Simulation summary

With r2SCAN, we obtain for Zr2FeCo in P4/mmm an absorption of a small sphere in water (400 to 700 nm) of 12 μm²/μm³ and an absorption of a small sphere in water (700 to 1350 nm) of 6.1 μm²/μm³.
With r2SCAN, we obtain for BaRhZn2 in R-3m an absorption of a small sphere in water (400 to 700 nm) of 22 μm²/μm³ and an absorption of a small sphere in water (700 to 1350 nm) of 5.5 μm²/μm³.
Calculations on hexagonal Ti$_{2}$AgC (titanium silver carbide) in P6$_{3}$/mmc with r2SCAN yield an absorption of a small sphere in water (400 to 700 nm) of 19 μm²/μm³ and an absorption of a small sphere in water (700 to 1350 nm) of 5.3 μm²/μm³.
Calculations on tetragonal intermetallic Ta$_{4}$NbMn in P4/mmm with r2SCAN yield an absorption of a small sphere in water (400 to 700 nm) of 12 μm²/μm³ and an absorption of a small sphere in water (700 to 1350 nm) of 4.7 μm²/μm³.
With r2SCAN, we obtain for orthorhombic Sc$_{2}$Pt$_{4}$AlGe (scandium platinum aluminum germanide) in Amm2 an absorption of a small sphere in water (400 to 700 nm) of 12 μm²/μm³ and an absorption of a small sphere in water (700 to 1350 nm) of 5.0 μm²/μm³.
With r2SCAN, we obtain for ZrTiCoPd in P4mm an absorption of a small sphere in water (400 to 700 nm) of 14 μm²/μm³ and an absorption of a small sphere in water (700 to 1350 nm) of 5.1 μm²/μm³.
Calculations on tetragonal BaRh$_{2}$GaAs (barium rhodium gallium arsenide) in I4mm with r2SCAN yield an absorption of a small sphere in water (400 to 700 nm) of 18 μm²/μm³ and an absorption of a small sphere in water (700 to 1350 nm) of 5.5 μm²/μm³.
Calculations on tetragonal Ru$_{2}$GaGe (ruthenium gallium germanide) in P4/mmm with r2SCAN yield an absorption of a small sphere in water (400 to 700 nm) of 13 μm²/μm³ and an absorption of a small sphere in water (700 to 1350 nm) of 12 μm²/μm³.
With r2SCAN, we obtain for orthorhombic intermetallic Hf$_{2}$NiRh$_{5}$ in Pbam an absorption of a small sphere in water (400 to 700 nm) of 11 μm²/μm³ and an absorption of a small sphere in water (700 to 1350 nm) of 4.2 μm²/μm³.
Calculations on orthorhombic intermetallic Ti$_{2}$Rh$_{5}$Au in Pbam with r2SCAN yield an absorption of a small sphere in water (400 to 700 nm) of 6.5 μm²/μm³ and an absorption of a small sphere in water (700 to 1350 nm) of 2.8 μm²/μm³.
With r2SCAN, we obtain for MgHfAu6 in C2/m an absorption of a small sphere in water (400 to 700 nm) of 16 μm²/μm³ and an absorption of a small sphere in water (700 to 1350 nm) of 3.9 μm²/μm³.
With r2SCAN, we obtain for tetragonal intermetallic Ru$_{2}$AuGa$_{3}$ in P4/mmm an absorption of a small sphere in water (400 to 700 nm) of 16 μm²/μm³ and an absorption of a small sphere in water (700 to 1350 nm) of 6.9 μm²/μm³.